Task: estimate the r2SCAN meta-GGA result for interstitial vanadium diffusion in monoclinic HfO2 (P21/c, #14) (doubly positive, unpaired electrons: 3).
Answer: migration barrier (along [1 0 1]) 2.61 eV and upper bound on the migration barrier (in all three dimensions) 2.86 eV

Q: What does HSE06 hybrid DFT give for interstitial zinc diffusion in hexagonal BN (P63/mmc, #194) (net charge 0)?
A: The migration barrier (within the (0 0 1) plane) is 0.06 eV.

Q: What does r2SCAN meta-GGA give for interstitial sulfur diffusion in garnet Y3Al5O12 (Ia-3d, #230) (doubly positive)?
A: The migration barrier (in all three dimensions) is 1.25 eV.

Task: estimate the RPA+ on r²SCAN's orbitals result for interstitial nickel diffusion in wurtzite GaN (net charge 0) (remark: this method missed its lab check).
Answer: migration barrier (within the (0 0 1) plane) 0.89 eV

Task: estimate the HSE06 hybrid DFT result for V_Si-mediated Ga_Si diffusion in 3C-SiC (F-43m, #216) (doubly negative, unpaired electrons: 3) (remark: The lowest form has the vacancy as far from the guest as the definition allows, so they may repel, and be kept together only by the definition; If the spin changes on the way, to 1 unpaired electrons, the barrier in r2SCAN could be as low as 3.69 eV; If the spin changes on the way, to 1 unpaired electrons, the barrier in HSE06 could be as low as 3.60 eV).
Answer: migration barrier (in all three dimensions) 3.88 eV and top of the highest hop in which the guest moves 3.07 eV

Task: estimate the r2SCAN meta-GGA result for interstitial copper diffusion in zinc-blende GaP (F-43m, #216) (singly positive).
Answer: migration barrier (in all three dimensions) 0.48 eV

Q: What does HSE06 hybrid DFT give for interstitial phosphorus diffusion in orthorhombic Si2N2O (singly positive) (remark: this method missed its lab check)?
A: The migration barrier (along [0 0 1]) is 0.97 eV.

Task: estimate the RPA+ on HSE06's orbitals result for interstitial molybdenum diffusion in corundum Al2O3 (triply positive, unpaired electrons: 3) (remark: 1 of the search's elastic bands or relaxations gave no result, which could hide a lower path; this method missed its lab check).
Answer: migration barrier (along [0 0 1]) 3.86 eV

Task: estimate the r²SCAN on a learned potential's paths result for Ga migration by the interstitial mechanism in YTi2Ga4 (I4/mmm) (path: the easiest).
Answer: migration barrier 0.17 eV

Q: What does RPA+ on r²SCAN's orbitals give for V_Ga-mediated Be_Ga diffusion in zinc-blende GaAs (net charge -4) (remark: The guest and the vacancy have formal charges of one sign, so they may repel, and be kept together only by the definition; this method missed its lab check)?
A: The migration barrier (in all three dimensions) is 2.04 eV.

Task: estimate the HSE06 hybrid DFT result for interstitial nickel diffusion in rock-salt MgO (doubly positive, unpaired electrons: 2) (remark: this method missed its lab check).
Answer: migration barrier (in all three dimensions) 0.29 eV

Task: estimate the r²SCAN on a learned potential's paths result for V_C migration in TiTaC2 (P4/mmm, #123) (path: the easiest).
Answer: migration barrier 4.07 eV

Q: What does r2SCAN meta-GGA give for interstitial arsenic diffusion in β-Ga2O3 (triply positive) (remark: this method missed its lab check)?
A: The migration barrier (along [0 1 0]) is 0.72 eV.

Task: estimate the r2SCAN meta-GGA result for V_Al-mediated Zr_Al diffusion in wurtzite AlN (doubly negative) (remark: this method missed its lab check).
Answer: migration barrier (in all three dimensions) 3.00 eV

Task: estimate the r²SCAN on a learned potential's paths result for V_O migration in hexagonal perovskite Ba5Nb4O15 (ion charge: -2, path: the easiest).
Answer: migration barrier 1.03 eV

Q: What does RPA+ on HSE06's orbitals give for Na migration by the interstitial mechanism in SnO (tetragonal, charge +1) (remark: this method missed its lab check)?
A: The migration barrier (within the (0 0 1) plane) is 0.54 eV.